DFT results

At the PET-OMAD-S (machine-learned potential) level, Pb3Pt3ScLu2Li3 in Imm2, orthorhombic shows a unit cell volume (Z = 2) of 441.2 Å³.
At the SevenNet-0 (machine-learned potential) level, SnHf2GeO8 in P2/m, monoclinic shows a unit cell volume of 143.1 Å³, a number of formula units Z of 1 and a volume per atom of 11.92 Å³.
According to r2SCAN+D4, Nb2Ti4Te6Se3 in Cm, monoclinic has a unit cell volume of 723.6 Å³ and a number of formula units Z of 2.
According to r2SCAN+rVV10, ZnGa2TiN4 in I-42m has a unit cell volume of 185.4 Å³ and a number of formula units Z of 2.
According to PW91, VTaN2 in Imm2, orthorhombic has a unit cell volume of 79.40 Å³ and a number of atoms in the cell of 8.
According to PET-MAD-S 1.6 (machine-learned potential), AlGa6InN8 in P-42m, tetragonal has a unit cell volume (16 atoms) of 187.6 Å³ and a volume per atom of 11.73 Å³.
According to HISS, Pd3AuY2 in P4mm, tetragonal has a unit cell volume (Z = 1) of 118.0 Å³.
At the GGA-PBEsol level, Ba2ZrTiO6 in Fm-3m shows a unit cell volume of 544.6 Å³ and a number of formula units Z of 4.